DFT (r2SCAN) gives Al3Au2Ba in Cmcm a Fermi-level DOS projected onto Ba 5d orbitals (per eV per Ba atom) of 0.38, a Fermi-level DOS projected onto Au 5d orbitals (per eV per Au atom) of 0.054 and a Fermi-level DOS projected onto Al 3p orbitals (per eV per Al atom) of 0.20.

DFT (PBEsol) gives neutral Vac_Mn in MnV2Ti in Immm (supercell of 36 atoms) a density of states within about 0.4 eV of the Fermi energy of 1.075 states/eV per atom.

r2SCAN+rVV10 predicts that a film of hexagonal Hf5Al3N (10-10) on half-Heusler ThNiSn (110) (remark: this method failed a lab check: work of separation) has a work of separation (WoS) of 2.92 J m⁻².

HSE06+BSE gives HfPbO3 in P2_1/m a binding energy Eb of the lowest-energy direct exciton of 0.467 eV, an optical gap (lowest bright exciton) of 3.326 eV and a n at 589 nm including e–h interaction of 2.503.

B3LYP predicts that Bi3ScSe4Te2 in Cm has a theoretical band gap Eg of 1.4 eV.

r2SCAN+rVV10 predicts that a film of tetragonal ditungsten boride (101) on rhombohedral antimony telluride (0001) has a shortest nearest-neighbor distance across the interface of 2.20 angstrom and an interface dipole barrier of -0.08 eV.

r2SCAN+U gives CrPbLiO4 in Imma a ΔHf of -1.8 eV atom⁻¹.

r2SCAN with spin–orbit coupling gives free carriers (electrons) in C14H26N2O12Zn in P-1 (remark: The electrons are so heavy that they may hop rather than move in bands, which the calculation assumes) a 900 K Seebeck coefficient when doped to 1e+18 carriers per cubic centimeter of -735 uV/K, a 900 K Seebeck coefficient when doped to 1e+19 carriers per cubic centimeter of -536 uV/K, a 900 K Seebeck coefficient when doped to 1e+20 carriers per cubic centimeter of -336 uV/K and a 900 K Seebeck coefficient when doped to 1e+21 carriers per cubic centimeter of -120 uV/K.